DFT results

PET-OMat-S (machine-learned potential) gives trigonal GeSi$_{5}$C$_{5}$Sn in P3, #143 a unit-cell volume of 153.9 Å³, a number of atoms in the cell of 12 and a volume per atom of 12.83 Å³. r2SCAN gives Sc3MgCu4 in R-3m a unit cell volume (hexagonal axes, 24 atoms) of 396.5 Å³. r2SCAN+rVV10 predicts that trigonal ZnGaS$_{2}$Cl in P$\bar{3}$m1, #164 has a cell volume (10 atoms) of 221.8 Å³ and a volume per atom of 22.18 Å³. HSE06 gives tetragonal SrAuIn$_{2}$Ge in I4mm, #107 a volume of the unit cell of 247.6 Å³, a number of formula units Z of 2 and a volume per atom of 24.76 Å³. LDA gives Ta2Re in I4/mmm a volume of the unit cell of 96.65 Å³ and a number of atoms in the cell of 6. PBE+D3 gives AlB2-type HoB$_{2}$ a cell volume (Z = 1) of 34.83 Å³ and a volume per atom of 11.61 Å³. MS0 predicts that orthorhombic CaSn$_{2}$ in Cmcm, #63 has a volume of the conventional unit cell (12 atoms) of 328.7 Å³. HSE06 predicts that rhombohedral Ga$_{5}$P$_{4}$Sb in R3m, #160 has a conventional cell volume (hexagonal axes) of 659.0 Å³ and a number of formula units Z of 3. r2SCAN+D4+SOC gives tetragonal HgAt$_{2}$ in P4$_{2}$/nmc, #137 a cell volume V (6 atoms) of 266.7 Å³ and a volume per atom of 44.46 Å³. PBEsol gives orthorhombic K$_{4}$MgMoN$_{4}$ in I222, #23 a unit cell volume of 365.4 Å³ and a number of atoms in the cell of 20. PET-OMAD-S+D3(BJ) (machine-learned potential) predicts that Zr2SSe3 in Pmn21 has a unit cell volume of 269.5 Å³, a number of atoms in the cell of 12 and a volume per atom of 22.46 Å³. r2SCAN gives tetragonal URuIr$_{2}$ in P4/mmm, #123 a cell volume of 64.16 Å³, a number of formula units Z of 1 and a volume per atom of 16.04 Å³. r2SCAN gives monoclinic Ge$_{2}$BiSbTe$_{5}$ in Cm, #8 a unit cell volume (Z = 2) of 589.7 Å³. LDA gives CuS in P63mc a volume of the conventional unit cell (Z = 4) of 132.2 Å³ and a volume per atom of 16.53 Å³. PBEsol gives orthorhombic RuW$_{2}$NbO$_{8}$ in Cmmm, #65 a unit cell volume of 264.7 Å³ and a number of formula units Z of 2. LDA gives open-framework Si (Si24) in Cmcm a cell volume V of 505.3 Å³, a number of atoms in the cell of 24 and a volume per atom of 21.05 Å³.